r2SCAN run on Zn2MnN3 (space group Cmc21) finished: elastic constant C11 = 284 GPa, elastic constant C12 = 118 GPa, elastic constant C13 = 110 GPa, elastic constant C22 = 275 GPa, elastic constant C23 = 121 GPa, elastic constant C33 = 301 GPa
r2SCAN run on orthorhombic SrMg4Au (space group Pmma) finished: elastic constant C11 = 54.8 GPa, elastic constant C12 = 34.1 GPa, elastic constant C13 = 25.2 GPa, elastic constant C22 = 61.2 GPa, elastic constant C23 = 27.4 GPa, elastic constant C33 = 59.4 GPa
r2SCAN+U run on double perovskite Lu2NiMnO6 finished: elastic constant C46 = 0.4 GPa
r2SCAN run on tetragonal PtAgAu6 (space group P4/mmm) finished: elastic constant C11 = 207 GPa, elastic constant C12 = 127 GPa, elastic constant C13 = 147 GPa, elastic constant C33 = 180 GPa, elastic constant C44 = 37.9 GPa, elastic constant C66 = 14.7 GPa